formula & symmetry & method & result \\
\hline
rhombohedral antimony & - & DFT (LDA) & cell volume V (hexagonal axes) 178.9 Å³; number of atoms in the cell 6 \\
NaFeS₂ & I222 & DFT (r2SCAN) & cell volume V 419.7 Å³; number of atoms in the cell 16 \\
orthorhombic perovskite barium titanate & - & DFT (PBEsol) & cell volume V 127.8 Å³; number of formula units Z 2 \\
Pt3Co4Ni & Pm & DFT (PBEsol) & cell volume V (Z = 1) 98.81 Å³ \\
HfZrTi4Mo2C6 & Pm & DFT (r2SCAN) & cell volume V 170.8 Å³; number of atoms in the cell 14 \\
Sr₃PdIrO₆ & C2/c & DFT (r2SCAN) & cell volume V (Z = 4) 624.8 Å³; volume per atom 14.20 Å³ \\
In₂AsSb & Pmm2 & PET-OMAD-S (machine-learned potential) & cell volume V (12 atoms) 375.5 Å³ \\
LaLuIn₂O₆ & R32 & DFT (r2SCAN) & cell volume V (hexagonal axes, Z = 3) 406.1 Å³; volume per atom 13.54 Å³ \\